DFT results

With r2SCANh, we obtain for rhombohedral TaSn<sub>15</sub>Te<sub>16</sub> (space group R3m, #160) a magnetic moment per atom of 0.09 μ_B/atom.
With r2SCAN, we obtain for TiCo6Sn6 (space group P6/mmm) a magnetic moment per atom of 0.00 μ_B/atom.
With HSE06, we obtain for CuFe2(PO4)3 (space group R-3c) a calculated smallest direct gap of 1.09 eV.
Calculations on tetragonal BiOSe (space group I4/mmm, #139) with r2SCAN (remark: has imaginary modes) yield a most imaginary phonon frequency of -14 cm^-1, a max. phonon frequency of 480 cm^-1 and a highest zone-center longitudinal optical phonon frequency of 476 cm^-1.
Calculations on trigonal In<sub>2</sub>Au<sub>2</sub>Co (space group P3m1, #156) with LDA yield a calculated bandgap of 0.00 eV.
Calculations on delta-InNi with r2SCAN yield a highest phonon energy ħω_max of 25 meV.
Calculations on tetragonal AlMn<sub>2</sub>AgTe<sub>4</sub> (space group I-4, #82) with HSE06 yield a calculated bandgap of 2.36 eV.
With r2SCAN, we obtain for tetragonal ScY<sub>2</sub>Ca (space group P4/mmm, #123) an elastic stiffness C11 of 65.0 GPa, an elastic stiffness C12 of 6.1 GPa, an elastic stiffness C13 of 30.5 GPa, an elastic stiffness C33 of 44.6 GPa, an elastic stiffness C44 of 29.1 GPa and an elastic stiffness C66 of 22.2 GPa.
With r2SCAN, we obtain for orthorhombic In<sub>3</sub>Y<sub>7</sub>C<sub>2</sub> (space group Cmmm, #65) an Y-4d N(E<sub>F</sub>) per eV per Y atom of 0.71, an In-5s N(E<sub>F</sub>) per eV per In atom of 0.028, an In-5p N(E<sub>F</sub>) per eV per In atom of 0.50 and a C-2p N(E<sub>F</sub>) per eV per C atom of 0.10.
With PBEsol, we obtain for rhombohedral CuNiSrSi (space group R3m, #160) an ab-plane ρ × λ of 9.601 10⁻¹⁶ Ω m², a Poisson's ratio ν<sub>H</sub> in the Hill approximation of 0.295, a longitudinal wave velocity of the polycrystalline aggregate of 4.889 km s⁻¹, a transverse elastic wave velocity in the polycrystal of 2.637 km s⁻¹ and an elastic-constant Debye temperature T<sub>D</sub> of 331.3 K.
With r2SCAN, we obtain for a hydrogen interstitial defect complexed with a substitutional boron impurity in Ge-I (remark: at or just beyond a band edge in HSE06) a trap level E<sub>t</sub> − E<sub>v</sub> (2−/0) of 0.58 eV.
Calculations on Y2Cr2O7 (space group I41/a) with r2SCAN+SOC yield an orbital moment of Cr for c-axis magnetisation of -0.031 Bohr magnetons.
Calculations on tetragonal C<sub>10</sub>H<sub>6</sub>CaN<sub>4</sub>O<sub>4</sub> (space group I4<sub>1</sub>/amd, #141) with r2SCAN and r2SCAN+rVV10 yield a static relative permittivity of 4.5.
Calculations on monoclinic CdNa<sub>2</sub>Ge<sub>2</sub>Se<sub>6</sub> (space group Cc, #9) with r2SCAN0 yield a calculated smallest direct gap of 3.46 eV.
With B3LYP, we obtain for spinel Cr<sub>2</sub>CdSe<sub>4</sub> (space group Fd-3m, #227) an effective isotropic shear modulus μ of 29.7 GPa, an isotropic Young's modulus of 77.4 GPa, an isotropic Poisson's ratio of 0.302, an elastic constant C<sub>11</sub> of 92.4 GPa, an elastic constant C<sub>12</sub> of 51.5 GPa and an elastic constant C<sub>13</sub> of 51.5 GPa.
Calculations on hexagonal Ga<sub>5</sub>Sr<sub>5</sub>Si (space group P-6m2, #187) with r2SCAN yield a Drude plasma frequency of 2.53 eV, a v<sub>F</sub>,rms of 4.47 ×10⁵ m/s, a resistivity–mean free path product (ρλ) of 36.1 ×10⁻¹⁶ Ω m², a lowest Drude plasma frequency of 2.05 eV, a max. plasma freq. of 2.74 eV and a product of bulk resistivity and mean free path (ρ<sub>0λ</sub>) along the optimal axis of 31.8 ×10⁻¹⁶ Ω m².